Computed values

In3Li2 (space group R-3m, no. 166) | r2SCAN | conventional cell volume (hexagonal axes, 15 atoms): 331.5 Å³
MgCuZn2Se4 (space group I-42m) | PET-OMat-S (machine-learned potential) | conventional cell volume: 379.2 Å³ | number of atoms in the cell: 16 | volume per atom: 23.70 Å³
MgCs2H2F2 (space group I4/mmm, no. 139) | PBEsol | conventional cell volume (14 atoms): 258.9 Å³
LiI (space group P6_3/mmc, no. 194) | PET-OMAD-S+D3(BJ) (machine-learned potential) | conventional cell volume: 94.86 Å³ | number of atoms in the cell: 4
TiNiCl6 (space group R3, no. 146) | LDA | conventional cell volume (hexagonal axes): 480.9 Å³ | number of atoms in the cell: 24 | volume per atom: 20.04 Å³
InSc3S6 (space group C2/c, no. 15) | r2SCAN+rVV10 | conventional cell volume (Z = 4): 857.6 Å³
BaBi3O4TeI (space group Pmn21) | r2SCAN | conventional cell volume (Z = 2): 468.2 Å³
FeCuF4 (space group C2/m, no. 12) | r2SCAN+U | conventional cell volume: 142.1 Å³ | number of atoms in the cell: 12
Ti4CN3 (space group Pm-3m) | PBEsol | conventional cell volume (Z = 1): 75.38 Å³ | volume per atom: 9.422 Å³
AlCoY2O6 (space group P2_1/c, no. 14) | r2SCAN+U | conventional cell volume: 204.0 Å³ | number of formula units Z: 2
Bi2Y2NCl (space group P3m1, no. 156) | r2SCAN+D3(BJ) | conventional cell volume: 293.8 Å³ | number of atoms in the cell: 12 | volume per atom: 24.48 Å³
TaZrBa2O6 (space group P4/mmm, no. 123) | PBEsol | conventional cell volume (10 atoms): 140.5 Å³